Simulation summary

Task: estimate the DFT-r2SCAN result for CuHf in P4/nmm.
Answer: conventional cell volume 66.72 Å³ and number of atoms in the cell 4

Task: estimate the DFT-r2SCAN result for AsHf₂Te in R3m.
Answer: conventional cell volume (hexagonal axes, Z = 3) 264.7 Å³

Task: estimate the r2SCAN+D3 result for PrB6 in Pm-3m.
Answer: conventional cell volume 70.28 Å³, number of atoms in the cell 7 and volume per atom 10.04 Å³

Task: estimate the DFT-r2SCAN result for TiAl2 in Fm-3m.
Answer: conventional cell volume 238.0 Å³, number of formula units Z 4 and volume per atom 19.83 Å³

Q: What does DFT-r2SCAN give for InNiTh in P6̄2m?
A: The conventional cell volume is 192.8 Å³ and the number of atoms in the cell is 9.

Task: estimate the TPSS result for zinc-blende AlP in F4̄3m.
Answer: conventional cell volume 165.6 Å³ and number of atoms in the cell 8

Task: estimate the DFT-PBEsol result for hexagonal Laves phase V₂Zr.
Answer: conventional cell volume 190.8 Å³, number of atoms in the cell 12 and volume per atom 15.90 Å³

Task: estimate the MACE-MPA-0 (machine-learned potential) result for GaPt₂Sc₃ in Immm.
Answer: conventional cell volume (12 atoms) 227.9 Å³

Q: What does DFT-PBEsol give for Au₂CuLa₃Pt₆ in C2/m?
A: The conventional cell volume is 444.8 Å³ and the number of formula units Z is 2.

Q: What does SevenNet-0 (machine-learned potential) give for AgCu₂Ni in P2/m?
A: The conventional cell volume is 52.85 Å³ and the number of formula units Z is 1.

Q: What does DFT-r2SCAN give for Al₂BiFO₅Pb in P4₂/m?
A: The conventional cell volume is 520.0 Å³ and the number of formula units Z is 4.

Q: What does DFT (LDA) give for GeBiSbTe4 in R3m?
A: The conventional cell volume (hexagonal axes, Z = 3) is 629.6 Å³ and the volume per atom is 29.98 Å³.

Q: What does DFT-r2SCAN give for La₄NiRh in P2₁/m?
A: The conventional cell volume is 345.0 Å³, the number of formula units Z is 2 and the volume per atom is 28.75 Å³.

Q: What does DFT-PBEsol give for β′-AgZn in Pm-3m?
A: The conventional cell volume (Z = 1) is 30.30 Å³.

Task: estimate the DFT-r2SCAN result for AgCdKSe₂ in P2/c.
Answer: conventional cell volume 291.8 Å³, number of atoms in the cell 10 and volume per atom 29.18 Å³

Q: What does PET-OMAD-S (machine-learned potential) give for Nb₄Ti in R3̄m?
A: The conventional cell volume (hexagonal axes) is 259.0 Å³, the number of formula units Z is 3 and the volume per atom is 17.26 Å³.

Task: estimate the r2SCAN+rVV10 result for CuNbSe₂ in P6₃mc.
Answer: conventional cell volume (8 atoms) 149.1 Å³

Task: estimate the DFT-r2SCAN result for Ag₆HgO₈ in Fm3̄m.
Answer: conventional cell volume 979.2 Å³, number of atoms in the cell 60 and volume per atom 16.32 Å³

Q: What does DFT-PBEsol give for CeN₃Th in P2₁/c?
A: The conventional cell volume is 299.6 Å³ and the number of atoms in the cell is 20.

Task: estimate the DFT (LDA) result for CHfNV in R3m.
Answer: conventional cell volume (hexagonal axes, 12 atoms) 120.0 Å³

Q: What does vdW-DF3-opt2 give for BaBiNa in P4/nmm?
A: The conventional cell volume (Z = 2) is 218.7 Å³ and the volume per atom is 36.46 Å³.

Task: estimate the r2SCAN+D3(BJ) result for SnTiSe4 in P-3m1.
Answer: conventional cell volume (6 atoms) 145.3 Å³ and volume per atom 24.21 Å³

Task: estimate the PET-MAD-S 1.6 (machine-learned potential) result for Si₄Ti₃Zr in Cm.
Answer: conventional cell volume 249.7 Å³, number of formula units Z 2 and volume per atom 15.61 Å³

Task: estimate the DFT-HSE06 result for Al₄As₆In₃Sb in Cm.
Answer: conventional cell volume (Z = 2) 725.7 Å³